Simulation summary

We ran r2SCAN+rVV10 on the tin telluride SnTe$_{2}$ (Pbca) and found that its sunlight absorbed by an opaque piece is 58 %, its daylight through a 10 nm film is 33 % and its mean interband ε2 from 800 to 2500 nm is 12.
When MgMnO4 (C2221) is calculated with r2SCAN+U, the sunlight absorbed by an opaque piece is 80 %, the daylight through a 10 nm film is 71 %, the width of hyperbolic range is 0.06 eV and the mean interband ε2 from 800 to 2500 nm is 2.3.
We ran r2SCAN+rVV10 on Hg$_{2}$AsF$_{6}$ (C2/m) and found that its sunlight absorbed by an opaque piece is 64 %, its width of hyperbolic range is 3.07 eV and its mean interband ε2 from 800 to 2500 nm is 0.00.
When Sn$_{3}$TeS$_{2}$ (Immm) is calculated with r2SCAN+rVV10, the sunlight absorbed by an opaque piece is 41 %, the daylight through a 10 nm film is 12 %, the width of hyperbolic range is 0.00 eV and the mean interband ε2 from 800 to 2500 nm is 25.
We ran r2SCAN+rVV10 on La$_{3}$PtNTe (P2$_{1}$/m) and found that its sunlight absorbed by an opaque piece is 66 %, its daylight through a 10 nm film is 61 %, its width of hyperbolic range is 0.00 eV and its mean interband ε2 from 800 to 2500 nm is 17.
When BaGeF (R$\bar{3}$m) is calculated with r2SCAN, the sunlight absorbed by an opaque piece is 67 %, the daylight through a 10 nm film is 43 %, the width of hyperbolic range is 0.00 eV and the mean interband ε2 from 800 to 2500 nm is 2.7.
When the silver gold oxide AgAuO$_{2}$ (I4$_{1}$22) is calculated with r2SCAN, the sunlight absorbed by an opaque piece is 67 %, the daylight through a 10 nm film is 68 %, the width of hyperbolic range is 0.00 eV and the mean interband ε2 from 800 to 2500 nm is 15.
We ran r2SCAN on PuSF (P4/nmm) and found that its sunlight absorbed by an opaque piece is 80 %, its daylight through a 10 nm film is 83 %, its width of hyperbolic range is 0.00 eV and its mean interband ε2 from 800 to 2500 nm is 4.6.
When the barium aluminum phosphide Ba$_{5}$Al$_{5}$P (P$\bar{6}$m2) is calculated with r2SCAN, the sunlight absorbed by an opaque piece is 49 %, the daylight through a 10 nm film is 28 %, the width of hyperbolic range is 0.00 eV and the mean interband ε2 from 800 to 2500 nm is 23.
When the strontium calcium antimonide SrCaSb$_{4}$ (Pm) is calculated with r2SCAN+rVV10, the sunlight absorbed by an opaque piece is 50 %, the daylight through a 10 nm film is 19 %, the width of hyperbolic range is 0.00 eV and the mean interband ε2 from 800 to 2500 nm is 18.
When the copper tin sulfide Cu$_{2}$SnS$_{3}$ (Imm2) is calculated with r2SCAN, the sunlight absorbed by an opaque piece is 70 %, the daylight through a 10 nm film is 59 %, the width of hyperbolic range is 0.00 eV and the mean interband ε2 from 800 to 2500 nm is 6.4.
When CuBrCl$_{3}$ (P$\bar{1}$) is calculated with r2SCAN+rVV10, the sunlight absorbed by an opaque piece is 73 %, the daylight through a 10 nm film is 73 %, the width of hyperbolic range is 0.79 eV and the mean interband ε2 from 800 to 2500 nm is 12.